compound, symmetry, case, functional, remark, result
tetragonal LaYO2F2, #99, -, r2SCAN, -, "orientationally averaged electronic relative permittivity ε_r,∞ 3.311; static refractive index n(0) averaged over directions 1.820; birefringence (n_e − n_o) -0.114"
trigonal FrK2Br3, #164, -, r2SCAN + SOC, -, E_g (r2SCAN+SOC) 4.52 eV
monoclinic InSn3Sb, #12, -, r2SCAN+rVV10, -, energy of cohesion 3.19 eV per atom
rhombohedral NaIrSSe, #160, -, vdW-DF2, -, lowest ω_opt(Γ) (< 0 if imaginary) -28.19 cm-1
tetragonal CrRu3Ga2, #123, -, r2SCAN, -, 3d-projected local density of states at the Fermi level per eV per chromium atom 0.92; 4d-projected local density of states at the Fermi level per eV per ruthenium atom 0.76; 4s-projected local density of states at the Fermi level per eV per gallium atom 0.021; 4p-projected local density of states at the Fermi level per eV per gallium atom 0.10
non-crystalline (Ta2O5)0.449(SiO2)0.551, -, -, r2SCAN, a learned potential made the glass, static relative permittivity 11.137
tetragonal Be4Te3Se, #115, conduction electrons, r2SCAN + SOC, -, Seebeck coefficient α for a doping density of 1e+18/cm³ at 900 K -608 μV K⁻¹; Seebeck coefficient α for a doping density of 1e+19/cm³ at 900 K -412 μV K⁻¹; Seebeck coefficient α for a doping density of 1e+20/cm³ at 900 K -228 μV K⁻¹; Seebeck coefficient α for a doping density of 1e+21/cm³ at 900 K -91 μV K⁻¹
hexagonal Nb4GeC2P, #187, -, r2SCAN, -, bulk modulus 218 GPa
tetragonal Zr2Cu2GeSiAs2, #115, -, PET-MAD-S 1.6 (machine-learned potential), -, lowest ω_opt(Γ) (< 0 if imaginary) 92.26 cm-1
tetragonal BaAuAl2Ge, #107, "neutral missing Ge atom, calculated in a cell of 25 atoms", PBEsol, -, density of states within about 0.4 eV of the Fermi energy 0.437 states/eV per atom
SnBS3, P21/c, -, r2SCAN and r2SCAN+rVV10, -, largest ω_LO among the polar modes 724 cm-1
monoclinic Sn7Se2Te5, #12, "[100], [010] shear strain component = +3%", HSEsol, -, computed band gap 0.00 eV
monoclinic La8Ru2Ir3, #12, Ru-99 Mossbauer data, r2SCAN, -, δ(Ru) relative to metallic Ru 0.14 mm/s; e²qQ for Ru -0.41 mm/s; V_zz(Ru) -5.35 ×10²¹ V/m²; η of the EFG at Ru 0.01
triclinic Na3VO2(HIO6)·5H2O, #2, -, r2SCAN+rVV10, -, volume 9.6 Å³/atom
(001)-oriented orthorhombic La3Rh4Ga2Si2 surface, #71, "La termination above Ga and, on the other side, Ga termination above Rh", r2SCAN, -, mean surface energy γ 1.28 J m⁻²; mean tensile surface stress averaged over in-plane directions 1.1 N/m
cubic Ba2ZnTcO6, #225, -, r2SCAN, -, V_zz(Ba) 0.00 ×10²¹ V/m²; V_zz(Zn) 0.00 ×10²¹ V/m²; V_zz(Tc) 0.00 ×10²¹ V/m²; V_zz(O) 4.71 ×10²¹ V/m²; η of the EFG at O 0.00; magnitude of the O quadrupole coupling constant 2.92 MHz